Within LDA, gray elemental selenium (remark: doubtful: it relaxed to a cell whose proportions differ from the given one's by over 8%) is found to have a conventional cell volume of 70.65 Å³ and a number of atoms in the cell of 3.
Within PBE, AuCu$_{2}$In$_{3}$ (space group P$\bar{3}$m1, no. 164) is found to have a conventional cell volume of 251.6 Å³ and a number of formula units Z of 2.
Ca$_{2}$TiVO$_{6}$ (space group P4/mmm, no. 123) was studied in PBEsol (remark: doubtful), where its conventional cell volume equals 109.7 Å³, its number of atoms in the cell equals 10 and its volume per atom equals 10.97 Å³.
Within r2SCAN, Sc$_{6}$SnSe$_{3}$ (space group P2$_{1}$/m, no. 11) is found to have a conventional cell volume (Z = 2) of 449.6 Å³.
Within PET-OMat-S (machine-learned potential), Zn$_{2}$Ga$_{2}$C$_{3}$ (space group R3m, no. 160) is found to have a conventional cell volume (hexagonal axes) of 264.6 Å³ and a number of formula units Z of 3.
TiVTa$_{2}$C$_{4}$ (space group P2/m, no. 10) was studied in HSEsol, where its conventional cell volume (Z = 1) equals 80.25 Å³.
Within r2SCAN-L, NiSiP (space group F$\bar{4}$3m, no. 216) is found to have a conventional cell volume of 166.1 Å³, a number of formula units Z of 4 and a volume per atom of 13.84 Å³.
ScLa (space group P$\bar{6}$m2, no. 187) was studied in PBEsol, where its conventional cell volume (Z = 1) equals 56.98 Å³.